RPBE gives the (010) facet of Os<sub>2</sub>ThSi (space group Cmcm, orthorhombic) (remark: on the Th side of (010), next to Os and Th) a dissociation barrier of adsorbed N<sub>2</sub> (RPBE) of 0.43 eV and a DFT-RPBE energy of side-by-side N<sub>2</sub> dissociation products of -1.66 eV.